Simulation summary

MgNiGe2 in Cmcm by DFT-r2SCAN -> energy above hull 85 meV/atom, cohesive energy 3.72 eV/atom, states at Fermi level 0.31 per eV per atom, unenhanced Sommerfeld coefficient 2.92 mJ/(mol K²), density 6.07 g/cm³
orthorhombic Hf$_6$RhZn$_5$ intermetallic in Immm by DFT-r2SCAN -> energy above hull 48 meV/atom, cohesive energy 4.56 eV/atom, states at Fermi level 0.48 per eV per atom, unenhanced Sommerfeld coefficient 13.7 mJ/(mol K²), density 11.8 g/cm³, formation energy with spin-orbit coupling -0.317 eV/atom
tetragonal Ta$_5$Mo$_4$Pt intermetallic in P4/mmm by DFT-r2SCAN -> energy above hull 44 meV/atom, cohesive energy 7.08 eV/atom, states at Fermi level 0.55 per eV per atom, unenhanced Sommerfeld coefficient 13.0 mJ/(mol K²), density 14.76 g/cm³, formation energy with spin-orbit coupling -0.290 eV/atom
orthorhombic Ba$_5$Ca$_6$ intermetallic in Immm by DFT-r2SCAN -> energy above hull 84 meV/atom, cohesive energy 1.98 eV/atom, states at Fermi level 0.80 per eV per atom, unenhanced Sommerfeld coefficient 20.7 mJ/(mol K²), density 2.55 g/cm³
rhombohedral Ba$_5$H$_4$S$_2$ in R$\bar{3}$m by r²SCAN+rVV10 -> energy above hull 56 meV/atom, cohesive energy 3.62 eV/atom, states at Fermi level 0.36 per eV per atom, unenhanced Sommerfeld coefficient 9.5 mJ/(mol K²), density 4.05 g/cm³
tetragonal Hf$_5$RuRh$_4$ intermetallic in P4/mmm by DFT-r2SCAN -> energy above hull 58 meV/atom, cohesive energy 6.86 eV/atom, states at Fermi level 0.78 per eV per atom, unenhanced Sommerfeld coefficient 18.4 mJ/(mol K²), density 13.61 g/cm³, formation energy with spin-orbit coupling -0.879 eV/atom
tetragonal Ti$_2$IrZn intermetallic in P4/mmm by DFT-r2SCAN -> energy above hull 57 meV/atom, cohesive energy 5.07 eV/atom, states at Fermi level 0.73 per eV per atom, unenhanced Sommerfeld coefficient 6.88 mJ/(mol K²), density 9.78 g/cm³, formation energy with spin-orbit coupling -0.583 eV/atom
rhombohedral Ni$_4$Pt$_3$ intermetallic in R3 by DFT-r2SCAN -> energy above hull 49 meV/atom, cohesive energy 5.16 eV/atom, states at Fermi level 1.13 per eV per atom, unenhanced Sommerfeld coefficient 18.62 mJ/(mol K²), density 15.12 g/cm³, formation energy with spin-orbit coupling -0.067 eV/atom